Computed values

| crystal | space group | system | measured | theory | remark | result |
|---|---|---|---|---|---|---|
| tetragonal IrCoFe | #107 | - | - | DFT (r2SCAN) | - | resistivity × MFP, worst axis 12.7 ×10⁻¹⁶ Ω m²; charge-current spin polarization P_j 49 % |
| monoclinic WCa2O5(001) surface | #5 | t_film = 16.1 Å | - | HSEsol | - | valence band maximum below the vacuum level 6.35 eV |
| monoclinic Ag2IrSc8 | #12 | - | - | DFT (r2SCAN) | - | plasma energy 1.45 eV; root mean square (RMS) electron velocity on the Fermi surface 2.01 ×10⁵ m/s; resistivity–mean free path product (ρλ) 49.9 ×10⁻¹⁶ Ω m²; minimum plasma energy ħω_p 1.34 eV; highest plasma frequency ω_p in any direction 1.55 eV; resistivity–mean free path product along the best axis 41.5 ×10⁻¹⁶ Ω m² |
| hydromagnesite (Mg5(CO3)4(OH)2·4H2O) | - | - | density 2.3 g/cm³ | r2SCAN+rVV10 | - | E_above_hull 11 meV/atom; cohesive energy per atom 4.91 eV/atom; D_calc 2.30 g/cm³ |
| rhombohedral AlBN2 | #160 | pressurized to 6 GPa | - | hybrid DFT (HSE06) | - | calculated direct gap E_g,dir 5.479 eV |
| orthorhombic ZnRhMg3 | #59 | - | - | DFT (r2SCAN) | - | shear elastic modulus 15.2 GPa; Young's modulus of elasticity 42.3 GPa; Poisson ratio (ν) 0.39; D_calc 4.43 g/cm³; inverse volume compressibility 64.6 GPa; universal elastic anisotropy index 14 |
| hexagonal LiIrNb | #189 | - | - | MS2 | doubtful | density of states N(E) averaged over approximately E_F ± 0.2 eV 0.768 states/eV per atom |
| trigonal ordered Ge0.75Si0.25O2 | #154 | - | - | DFT (r2SCAN) | - | E_above_hull 51 meV/atom; cohesive energy per atom 5.32 eV/atom; D_calc 3.88 g/cm³ |
| TaNbW | Cmcm | - | - | DFT (r2SCAN) | - | mean atoms-in-molecules (AIM) charge on Ta 0.29 e; mean atoms-in-molecules (AIM) charge on Nb 0.49 e; mean atoms-in-molecules (AIM) charge on W -0.78 e |
| monoclinic AlGa3SbN3 | #6 | - | - | DFT (r2SCAN) | - | wavenumber of the lowest-lying optical phonon at the Brillouin zone centre (negative if imaginary) 86.70 cm⁻¹ |
| Sc6Ni2Pd | Immm | - | - | DFT (r2SCAN) | - | average Bader volume of Sc 14.9 Å^3; average Bader volume of Ni 24.1 Å^3; average Bader volume of Pd 35.8 Å^3 |
| wurtzite GaP | P63mc | -1.5% biaxial strain in the (10-10) plane | unstrained GaP (F-43m): electronic permittivity 9.075 (single crystal), refractive index 3.32 | DFT-PBEsol | doubtful | mean electronic dielectric constant ε_∞ 10.30; mean long-wavelength refractive index 3.209 |